Simulation summary

Formula; Symmetry; Theory; Remark; Result
Sc2N; I41/amd; DFT (PBEsol); -; "unit cell volume 186.4 Å³; number of atoms in the cell 12"
Pd5Pt4Ge4; I4/m; DFT (r2SCAN); -; "unit cell volume (26 atoms) 397.5 Å³; volume per atom 15.29 Å³"
AuPd2Hf2; Cmcm; PET-MAD-S 1.6 (machine-learned potential); doubtful; unit cell volume (20 atoms) 357.8 Å³
InSc2Y3N6; C2/m; DFT (r2SCAN); -; "unit cell volume 319.2 Å³; number of formula units Z 2"